NOTa [I4_1md], wavelength: 193 / HSE06 with independent particles / HSE06 absorption coefficient at 193 nm: 109.22 per μm / independent-particle optical dielectric constant from the HSE06 band structure: 5.76 / HSE06 Abbe number: 14.7